1. Im-3m Fe(100) on top of Fm-3m LiF(100): r²SCAN+rVV10 d_min (film–substrate) 2.35 Å, interfacial dipole 1.98 eV